According to r²SCAN with HSE06's shift, amorphous Ge37Si31Te32 (remark: a learned potential made the glass) has a n at 1550 nm of 4.461.

According to r2SCAN, Cu1 F8 Li2 Ru1 in No. 65 has an electron effective mass m* of 26.00 mₑ.

According to r2SCAN, Hf2 Ru3 Sb2 in No. 160 (at 600 K) has a 50% quantile of the κL-weighted phonon frequency distribution for a 100 nm grain size of 84 1/cm and a 90% quantile of the κL-weighted phonon frequency distribution for a 100 nm grain size of 170 1/cm.

According to r2SCAN, Ge1 Nb1 Ru1 in No. 187 has a lowest q = 0 optical phonon frequency ν_opt (minus sign if imaginary) of 118.0 1/cm.

At the rVV10 level, a 2D sheet of Ag1 P2 S6 V1 in No. 13 (2 layers) (remark: not the ground state) shows a cleaving energy of 0.36 J/m^2.

At the r²SCAN+U+rVV10 shifted to the HSE06 gap level, Cl6 K1 Li1 Mo1 in No. 9 shows a refractive index extrapolated to infinite wavelength of 1.87, an ε∞ of 3.51, a n(589 nm) of 1.92, a long-wavelength refractive-index anisotropy of 0.057, a birefringence Δn at 589 nm of 0.083 and a direct absorption edge (α = 1 μm⁻¹) of 1.65 eV.

At the r²SCAN with HSE06 band edges level, substitutional tellurium on the antimony site in valentinite (Sb₂O₃) (in the growth that favours it most) shows a formation energy (EF = Eg/2) of 0.87 eV.

According to PET-MAD-S 1.6 (machine-learned potential), Mg1 Rh1 Zn1 in No. 6 (remark: doubtful) has a lowest q = 0 optical phonon frequency ν_opt (minus sign if imaginary) of 68.22 1/cm.

At the r2SCAN level, SrPdAl in Pnma shows a Pd NQCC (absolute value) of 124 MHz, a position of the highest-frequency peak in the palladium NQR spectrum of 35.9 MHz, a principal component of the electric field gradient at the aluminum site of -1.24 ×10²¹ V/m², a quadrupole asymmetry parameter for aluminum of 0.66, an Al NQCC (absolute value) of 4.39 MHz and a position of the highest-frequency peak in the aluminum NQR spectrum of 1.23 MHz.

At the r2SCAN level, TiRhPtCu in F-43m shows a DOS at the Fermi level (SOC included) of 0.28 per eV per atom and a cohesive energy Ec including the spin-orbit interaction of 5.41 eV atom⁻¹.

At the r²SCAN+rVV10 with HSE06 band edges level, a selenium self-interstitial in Cd3 Mg2 Se5 in No. 119 shows a ZPL position for electron capture by a center of charge +1 of 1.79 eV, a reorganisation energy λ for electron capture by a centre of charge +1 of 0.50 eV, a free-to-bound emission peak (radiative electron capture, initial q = +1) of 1.29 eV and a PL FWHM (300 K, electron capture, initial charge +1) of 0.39 eV.

According to r2SCAN, Ir6 La4 O19 in No. 197 has an average Bader charge of La of 2.24 e, an average Bader charge of Ir of 1.86 e and an average Bader charge of O of -1.06 e.